Calculated properties

| crystal | symmetry | system | method | remark | net magnetization [μB/atom] | experiment |
|---|---|---|---|---|---|---|
| TiGa6 | I4/mmm, no. 139 | - | r²SCAN | - | 0.00 | - |
| ZnCrAsO6 | P42nm, no. 102 | - | r2SCAN+U | - | 0.11 | - |
| Rb3Ac3UTe8 | R-3m | - | r2SCAN+rVV10 | - | 0.13 | - |
| Mn3IrCu2Al3 | P-62m | at 12 GPa | PBEsol+SOC | - | 1.05 | - |
| rutile RuO2 | - | - | GGA-PBEsol | - | 0.00 | - |
| ScSn | Cmcm, no. 63 | - | r²SCAN | - | 0.00 | - |
| Sc2CrS4 | I41/amd, no. 141 | - | r²SCAN | the magnetic order is undecided | 0.00 | - |
| PuPt2Si2 | P4/nmm | - | r²SCAN | not the ground state | 1.06 | - |
| Cr2OSBr2 | Pmmn, no. 59 | at 1 GPa | PBE0 | - | 1.00 | - |
| BaFeNiP2 | I-4m2, no. 119 | - | r²SCAN | - | 0.00 | - |
| Ti3WIr4 | I4/mmm | - | r²SCAN | - | 0.00 | - |
| GdBiO3 | Cm, no. 8 | - | r²SCAN | - | 0.00 | - |
| PdSi | P213, no. 198 | - | r²SCAN | - | 0.00 | - |
| Ta5Ga3N | P63/mcm, no. 193 | - | r²SCAN | - | 0.00 | - |
| FePdNi | I4mm, no. 107 | - | GGA-PBEsol | - | 1.26 | - |
| NaLiZn3O4 | Cm, no. 8 | - | r²SCAN | - | 0.00 | - |
| Tb3Au3Ga8 | Immm, no. 71 | - | r²SCAN | 4f moments left out | 0.00 | - |
| MoFe2Pt3 | P4/mmm | (110) surface, 3.8 Å film | HSE | - | 1.26 | - |
| V5S9 | Cm, no. 8 | - | r²SCAN | the magnetic order is undecided | 0.14 | - |
| Y5RhIn4 | P4/mmm | - | r²SCAN | - | 0.02 | - |
| FePd14Au | Amm2, no. 38 | - | r²SCAN | - | 0.52 | - |
| Mg2InSbN4 | Pmn21 | - | r²SCAN | - | 0.00 | - |
| VNiSi3 | Cmmm | - | HSE | - | 0.41 | - |
| BaSnF6 | F-43m | - | r²SCAN | - | 0.00 | - |
| Rb3UO4 | Cmmm, no. 65 | - | r2SCAN+U | - | 0.00 | - |
| Ta6CrFe5 | Cmmm, no. 65 | - | r²SCAN | - | 0.34 | - |
| FeCo | Fd-3m | - | r²SCAN | - | 2.34 | FeCo (phase not stated): saturation moment per atom = 2.4 μB (293 K) |
| NaPdCu2ZnBi | Cm, no. 8 | - | r²SCAN | - | 0.00 | - |
| La3Ag2In4 | C2/m, no. 12 | - | r²SCAN | - | 0.09 | - |
| Ca2NiZn2P3 | P63/mmc, no. 194 | - | r²SCAN | the magnetic order is undecided | 0.04 | - |
| Tb2Te3 | Fddd, no. 70 | - | r2SCAN+rVV10 | 4f moments left out | 0.00 | - |
| CsGdZnTeSe2 | Cmcm | - | r2SCAN+rVV10 | - | 0.00 | - |